We ran r2SCAN meta-GGA on tetragonal VPd$_{6}$Te (P4/mmm) and found that its second-order elastic constant C$_{11}$ is 218 GPa, its second-order elastic constant C$_{12}$ is 136 GPa, its second-order elastic constant C$_{13}$ is 128 GPa, its second-order elastic constant C$_{33}$ is 203 GPa, its second-order elastic constant C$_{44}$ is 39.2 GPa and its second-order elastic constant C$_{66}$ is 71.8 GPa. When C8H18Br4Si2 (P-1) is calculated with r²SCAN+rVV10, the second-order elastic constant C$_{11}$ is 13.7 GPa, the second-order elastic constant C$_{12}$ is 6.3 GPa, the second-order elastic constant C$_{13}$ is 7.8 GPa, the second-order elastic constant C$_{22}$ is 17.9 GPa, the second-order elastic constant C$_{23}$ is 5.4 GPa and the second-order elastic constant C$_{33}$ is 17.6 GPa. When monoclinic Fe$_{6}$Al$_{5}$ (C2/m) is calculated with r2SCAN meta-GGA, the second-order elastic constant C$_{46}$ is 2.7 GPa. We ran r2SCAN meta-GGA on monoclinic Ag$_{5}$Au$_{2}$Ga$_{2}$ (C2/m) and found that its second-order elastic constant C$_{46}$ is 5.0 GPa. When β-TiBr3 (P63/mcm) is calculated with r²SCAN+U+rVV10, the second-order elastic constant C$_{11}$ is 24.1 GPa, the second-order elastic constant C$_{12}$ is 5.8 GPa, the second-order elastic constant C$_{13}$ is 4.2 GPa, the second-order elastic constant C$_{33}$ is 66.5 GPa and the second-order elastic constant C$_{44}$ is 5.1 GPa. We ran r2SCAN meta-GGA on hexagonal YRh$_{3}$Al$_{2}$ (P6/mmm) and found that its second-order elastic constant C$_{11}$ is 259 GPa, its second-order elastic constant C$_{12}$ is 79.0 GPa, its second-order elastic constant C$_{13}$ is 118 GPa, its second-order elastic constant C$_{33}$ is 270 GPa and its second-order elastic constant C$_{44}$ is 79.1 GPa. When tetragonal Sr$_{2}$InBi$_{5}$ (I4/mmm) is calculated with r²SCAN+rVV10, the second-order elastic constant C$_{11}$ is 65.8 GPa, the second-order elastic constant C$_{12}$ is 30.7 GPa, the second-order elastic constant C$_{13}$ is 40.9 GPa, the second-order elastic constant C$_{33}$ is 49.7 GPa, the second-order elastic constant C$_{44}$ is 20.9 GPa and the second-order elastic constant C$_{66}$ is 7.3 GPa. We ran r2SCAN meta-GGA on monoclinic YCoC$_{2}$ (Cc) and found that its second-order elastic constant C$_{44}$ is 78.3 GPa, its second-order elastic constant C$_{55}$ is 77.4 GPa, its second-order elastic constant C$_{66}$ is 118 GPa, its second-order elastic constant C$_{15}$ is 5.0 GPa, its second-order elastic constant C$_{25}$ is -2.7 GPa and its second-order elastic constant C$_{35}$ is 6.0 GPa. When triclinic K$_{4}$SnO$_{4}$ (P-1) is calculated with r2SCAN meta-GGA, the second-order elastic constant C$_{44}$ is 15.3 GPa, the second-order elastic constant C$_{55}$ is 16.7 GPa, the second-order elastic constant C$_{66}$ is 17.3 GPa, the second-order elastic constant C$_{14}$ is -3.2 GPa, the second-order elastic constant C$_{15}$ is 5.3 GPa and the second-order elastic constant C$_{16}$ is -0.3 GPa. We ran r2SCAN meta-GGA on tetragonal Zr$_{2}$IrPt$_{3}$Si$_{4}$ (P-4m2) and found that its second-order elastic constant C$_{11}$ is 307 GPa, its second-order elastic constant C$_{12}$ is 161 GPa, its second-order elastic constant C$_{13}$ is 141 GPa, its second-order elastic constant C$_{33}$ is 346 GPa, its second-order elastic constant C$_{44}$ is 87.5 GPa and its second-order elastic constant C$_{66}$ is 140 GPa. When monoclinic SrAgCrSe$_{3}$ (P2$_{1}$/m) is calculated with r2SCAN meta-GGA, the second-order elastic constant C$_{11}$ is 69.0 GPa, the second-order elastic constant C$_{12}$ is 30.7 GPa, the second-order elastic constant C$_{13}$ is 45.1 GPa, the second-order elastic constant C$_{22}$ is 110 GPa, the second-order elastic constant C$_{23}$ is 40.0 GPa and the second-order elastic constant C$_{33}$ is 81.1 GPa. When La6Au2CO (P21/c) is calculated with r2SCAN meta-GGA, the second-order elastic constant C$_{46}$ is 1.5 GPa. When orthorhombic SbAsSe$_{3}$ (Pnma) is calculated with r²SCAN+rVV10, the second-order elastic constant C$_{44}$ is 13.9 GPa, the second-order elastic constant C$_{55}$ is 11.6 GPa and the second-order elastic constant C$_{66}$ is 33.2 GPa. When Y2FeRhGa4 (Amm2) is calculated with r2SCAN meta-GGA, the second-order elastic constant C$_{11}$ is 166 GPa, the second-order elastic constant C$_{12}$ is 93.6 GPa, the second-order elastic constant C$_{13}$ is 49.1 GPa, the second-order elastic constant C$_{22}$ is 178 GPa, the second-order elastic constant C$_{23}$ is 68.7 GPa and the second-order elastic constant C$_{33}$ is 158 GPa. We ran r2SCAN meta-GGA on orthorhombic Zr$_{4}$AlC$_{2}$ (Cmcm) and found that its second-order elastic constant C$_{44}$ is 82.0 GPa, its second-order elastic constant C$_{55}$ is 118 GPa and its second-order elastic constant C$_{66}$ is 140 GPa. When rhombohedral Ba$_{4}$TiIr$_{3}$O$_{12}$ (R-3m) is calculated with r2SCAN meta-GGA, the second-order elastic constant C$_{11}$ is 220 GPa, the second-order elastic constant C$_{12}$ is 97.8 GPa, the second-order elastic constant C$_{13}$ is 90.7 GPa, the second-order elastic constant C$_{33}$ is 277 GPa, the second-order elastic constant C$_{44}$ is 38.6 GPa and the second-order elastic constant C$_{14}$ is 5.0 GPa. When hexagonal Y$_{3}$Rh$_{9}$Ga$_{3}$Si$_{2}$ (P-62m) is calculated with r2SCAN meta-GGA, the second-order elastic constant C$_{11}$ is 264 GPa, the second-order elastic constant C$_{12}$ is 110 GPa, the second-order elastic constant C$_{13}$ is 147 GPa, the second-order elastic constant C$_{33}$ is 202 GPa and the second-order elastic constant C$_{44}$ is 71.7 GPa. When CaNi3(P2O7)2 (P21/c) is calculated with r²SCAN+U, the second-order elastic constant C$_{46}$ is -7.6 GPa. When monoclinic BaZnAs$_{2}$O$_{7}$ (P2$_{1}$/c) is calculated with r2SCAN meta-GGA, the second-order elastic constant C$_{11}$ is 88.6 GPa, the second-order elastic constant C$_{12}$ is 48.7 GPa, the second-order elastic constant C$_{13}$ is 38.8 GPa, the second-order elastic constant C$_{22}$ is 104 GPa, the second-order elastic constant C$_{23}$ is 43.0 GPa and the second-order elastic constant C$_{33}$ is 81.0 GPa. When monoclinic Mg$_{3}$MnO$_{2}$(BO$_{3}$)$_{2}$ (C2/m) is calculated with r²SCAN+U, the second-order elastic constant C$_{44}$ is 56.4 GPa, the second-order elastic constant C$_{55}$ is 106 GPa, the second-order elastic constant C$_{66}$ is 43.9 GPa, the second-order elastic constant C$_{15}$ is -13.4 GPa, the second-order elastic constant C$_{25}$ is -6.8 GPa and the second-order elastic constant C$_{35}$ is 10.2 GPa. When Zr5Rh2In4 (Pbam) is calculated with r2SCAN meta-GGA, the second-order elastic constant C$_{11}$ is 198 GPa, the second-order elastic constant C$_{12}$ is 74.1 GPa, the second-order elastic constant C$_{13}$ is 87.4 GPa, the second-order elastic constant C$_{22}$ is 205 GPa, the second-order elastic constant C$_{23}$ is 86.9 GPa and the second-order elastic constant C$_{33}$ is 170 GPa. We ran r2SCAN meta-GGA on monoclinic BaCoN$_{3}$ (C2/m) and found that its second-order elastic constant C$_{11}$ is 79.1 GPa, its second-order elastic constant C$_{12}$ is 27.3 GPa, its second-order elastic constant C$_{13}$ is 25.3 GPa, its second-order elastic constant C$_{22}$ is 48.0 GPa, its second-order elastic constant C$_{23}$ is 35.4 GPa and its second-order elastic constant C$_{33}$ is 102 GPa. We ran r2SCAN meta-GGA on orthorhombic Y$_{5}$Sc$_{5}$Sn$_{6}$ (Amm2) and found that its second-order elastic constant C$_{44}$ is 52.6 GPa, its second-order elastic constant C$_{55}$ is 47.0 GPa and its second-order elastic constant C$_{66}$ is 46.6 GPa. We ran r2SCAN meta-GGA on monoclinic Y$_{3}$GeOS (P2$_{1}$/m) and found that its second-order elastic constant C$_{44}$ is 37.9 GPa, its second-order elastic constant C$_{55}$ is 39.2 GPa, its second-order elastic constant C$_{66}$ is 68.5 GPa, its second-order elastic constant C$_{15}$ is -3.1 GPa, its second-order elastic constant C$_{25}$ is -5.7 GPa and its second-order elastic constant C$_{35}$ is -11.6 GPa.